First-principles data

crystal & symmetry & method & wavelength at the reflectance minimum [nm] & dip reflectivity R$_{dip}$ [%] \\
\hline
MnCuZn$_{4}$ & P4/mmm, No. 123 & r²SCAN & 460 & 54 \\
Li$_{2}$MgIn & Fm$\bar{3}$m, No. 225 & r²SCAN & 690 & 47 \\
ZrIr$_{2}$Zn & P4/mmm, No. 123 & r²SCAN & 470 & 52 \\
SrY(BO$_{3}$)$_{2}$ & R$\bar{3}$, No. 148 & r²SCAN & 540 & 2 \\
Zr3C2S & P63/mmc & r²SCAN & 410 & 30 \\
Hf$_{3}$Mn$_{2}$Rh & P4/mmm, No. 123 & r²SCAN & 480 & 49 \\
ordered ZrAsTe$_{0.5}$S$_{0.5}$ & Imm2, No. 44 & r²SCAN & 420 & 41 \\
AgBi$_{2}$F$_{11}$ & Ibam, No. 72 & r²SCAN & 700 & 13 \\
L12 TaRh$_{3}$ & - & r²SCAN & 700 & 52 \\
Sr$_{2}$Pd$_{3}$P$_{3}$ & Immm, No. 71 & r²SCAN & 550 & 35 \\
ordered Hf$_{0.5}$Zr$_{0.5}$PdCuGa & P$\bar{4}$m2, No. 115 & r²SCAN & 390 & 38 \\
MgRh$_{2}$Ge & Fm$\bar{3}$m, No. 225 & r²SCAN & 610 & 45 \\
RhZnGa$_{2}$ & Cmcm, No. 63 & r²SCAN & 510 & 44 \\
Ca$_{3}$Pt$_{4}$Ga$_{4}$ & I$\bar{4}$3m, No. 217 & r²SCAN & 470 & 35 \\
HfGa2 & I41/amd & r²SCAN & 620 & 53 \\
Li$_{8}$Pb$_{3}$ & R$\bar{3}$m, No. 166 & r²SCAN & 540 & 30 \\
YMgNiCu & F$\bar{4}$3m, No. 216 & r²SCAN & 410 & 29 \\
Y8BTe3Se3 & R-3m & r2SCAN+rVV10 & 400 & 22 \\
NiAs-type CoAs & - & r²SCAN & 410 & 32 \\
ScPd$_{4}$Sn & C2/m, No. 12 & r²SCAN & 500 & 42 \\
HfAu$_{2}$Zn & Fm$\bar{3}$m, No. 225 & r²SCAN & 610 & 43 \\
Sc2NiAg & P4/mmm & r²SCAN & 430 & 36 \\
Cu2Ge & P-62m & r²SCAN & 420 & 59 \\
CaY2Rh2 & P4/mbm & r²SCAN & 500 & 47 \\